Simulation summary

- TaGe2 (space group Pnma), dilute Ga solute: LDA heat of solution of Ga 0.57 eV, heat of solution of Ga at saturation 0.65 eV, change of volume by one atom of Ga 1.1 Å³, excess of the heat at saturation over that from the element 0.08 eV